Simulation summary

crystal & symmetry & functional & result \\
\hline
LaRu$_3$Si$_2$ & P6/mmm, no. 191 & DFT (LDA) & unit cell volume 96.20 Å³; number of formula units Z 1 \\
ε-Cu$_3$Sn & Cmcm, no. 63 & vdW-DF2 & unit cell volume (Z = 20) 1362 Å³ \\
Ge$_2$PtSr$_2$ & Immm, no. 71 & DFT (r2SCAN) & unit cell volume 250.5 Å³; number of formula units Z 2 \\
Pb$_2$SeTe & Cm, no. 8 & DFT (r2SCAN) & unit cell volume 776.6 Å³; number of atoms in the cell 24; volume per atom 32.36 Å³ \\
Se$_8$Tb$_6$Th & Fm-3m, no. 225 & DFT (r2SCAN) & unit cell volume (Z = 4) 1528 Å³ \\
AuF$_4$Rh & Cmmm, no. 65 & r2SCAN+D3(BJ)-ATM & unit cell volume (12 atoms) 183.4 Å³ \\
CN$_4$Ta$_2$W$_3$ & I4/mmm, no. 139 & DFT-PBEsol & unit cell volume 210.7 Å³; number of atoms in the cell 20 \\
NaS & Pm-3m, no. 221 & SevenNet-l3i5 (machine-learned potential) & unit cell volume 39.32 Å³; number of atoms in the cell 2 \\
BrIn$_2$N & R3m, no. 160 & DFT-PBEsol & unit cell volume (hexagonal axes, Z = 3) 282.1 Å³; volume per atom 23.51 Å³ \\
hexagonal Ta₄InC₂P & P6̄m2 & DFT (r2SCAN) & unit cell volume (Z = 1) 116.5 Å³ \\
Pd$_3$Sn & R-3m, no. 166 & HISS & unit cell volume (hexagonal axes) 190.3 Å³; number of formula units Z 3; volume per atom 15.86 Å³ \\
In4B3N2As5 & R3m & DFT-PBEsol & unit cell volume (hexagonal axes) 714.7 Å³; number of atoms in the cell 42 \\
Pb4Cd2Te5Se & C2/m & DFT (r2SCAN) & unit cell volume (24 atoms) 764.0 Å³ \\
SrNi2TeO6 & R3 & r2SCAN+U & unit cell volume (hexagonal axes, Z = 3) 359.4 Å³; volume per atom 11.98 Å³ \\
AsHRb & P-1, no. 2 & r2SCAN+D4 & unit cell volume 153.4 Å³; number of atoms in the cell 6 \\
Sc3NiAl5 & P-62m & SevenNet-l3i5 (machine-learned potential) & unit cell volume (Z = 1) 159.6 Å³; volume per atom 17.73 Å³ \\
HfMoO$_5$ & I4mm, no. 107 & optB88-vdW & unit cell volume 272.0 Å³; number of formula units Z 2 \\
AlRu$_2$Y$_2$ & Immm, no. 71 & DFT (r2SCAN) & unit cell volume 200.3 Å³; number of formula units Z 2 \\
O$_3$SnZn & Amm2, no. 38 & hybrid DFT (HSE06) & unit cell volume 167.3 Å³; number of atoms in the cell 10 \\
Cu$_2$Pt & Immm, no. 71 & EAM (force field) & unit cell volume 72.55 Å³; number of atoms in the cell 6 \\
CaNbO$_6$RaSc & F-43m, no. 216 & DFT (r2SCAN) & unit cell volume (40 atoms) 549.8 Å³; volume per atom 13.75 Å³ \\
CuLuP$_2$ & P4/nmm, no. 129 & hybrid DFT (HSE06) & unit cell volume (Z = 2) 129.0 Å³ \\
SnSi3O8 & Cmmm & rigid-ion Morse (force field) & unit cell volume 220.6 Å³; number of formula units Z 2; volume per atom 9.191 Å³ \\
α-Ga$_4$GeO$_8$ & - & DFT-PBEsol & unit cell volume (26 atoms) 284.7 Å³ \\
As$_2$Ga$_3$P & Pmm2, no. 25 & DFT-PBEsol & unit cell volume 261.1 Å³; number of formula units Z 2 \\
PbFCl-type CaHCl & P4/nmm & rev-vdW-DF2 & unit cell volume 98.04 Å³; number of atoms in the cell 6 \\
Al$_7$GeSc$_3$Zn & P-1, no. 2 & DFT (r2SCAN) & unit cell volume 202.4 Å³; number of atoms in the cell 12 \\
D019 Ti3Sn & P63/mmc & DFT-PBEsol & unit cell volume (8 atoms) 138.5 Å³ \\
In$_3$Rh$_2$Ti$_3$ & P-62m, no. 189 & DFT (r2SCAN) & unit cell volume (8 atoms) 141.2 Å³ \\
MgNa$_2$O$_4$Si & Pc, no. 7 & DFT (r2SCAN) & unit cell volume 201.3 Å³; number of formula units Z 2 \\
HfN$_2$V & P-6m2, no. 187 & PET-OMat-S (machine-learned potential) & unit cell volume 40.76 Å³; number of formula units Z 1 \\
α-CoI$_2$ & - & optB88-vdW & unit cell volume (3 atoms) 84.33 Å³; volume per atom 28.11 Å³ \\